Computed values

Within r²SCAN+rVV10, Ba₂Ga₂InSb₄ [C2/m] is found to have an interband contribution to ε_2 at 0.5 eV of 30, an interband contribution to ε_2 at 0.75 eV of 23, an interband contribution to ε_2 at 1 eV of 18, an interband contribution to ε_2 at 1.25 eV of 16, an interband contribution to ε_2 at 1.5 eV of 18 and an interband contribution to ε_2 at 2 eV of 17.